Calculated properties

Calculations on L12 Mn3Ir (space group Pm-3m) with r2SCAN+rVV10 yield an energy of formation of -0.36 eV per atom.